(1 1 1)-oriented C15 LaIr2 surface, another cut by DFT (PBE) -> surface energy σ 1.64 J/m^2
Ru4Al3Si (Im-3m, No. 229) by DFT (PBEsol) -> calculated band gap 0.00 eV
NaTaTeS (R3m, No. 160) by r2SCAN meta-GGA -> total magnetic moment per atom 0.00 μB/atom
Cu4O3 (I41/amd) by r2SCAN meta-GGA -> volumetric mass density 6.06 g/cm3, decomposition energy ΔEd (compound minus competing phases) 2 meV per atom, cohesion energy 4.09 eV/atom [measured: density = 6.04 g/cm³ (paramelaconite, tetragonal)]